Simulation summary

r2SCAN+rVV10 run on nickel tin selenide Ni2SnSe3 (P-3m1) (remark: the magnetic order is undecided) finished: total magnetic moment = 0.00 μB per formula unit
v2-sregTM run on ruthenium hafnium vanadium nitride Ru2HfVN4 (R3m) (remark: another spin order may be lower) finished: total magnetic moment = 1.00 μB per formula unit
DFT (PBEsol) run on AgMnO2 (P63/mmc) (remark: another spin order may be lower) finished: total magnetic moment = 2.30 μB per formula unit
RPBE run on La2FeVS6 (Fm-3m) (remark: another spin order may be lower) finished: total magnetic moment = 3.81 μB per formula unit